First-principles data

C2 Mo2 Ni1 (I4/mmm, No. 139) | r2SCAN | G 121.9 GPa | Young's modulus 318 GPa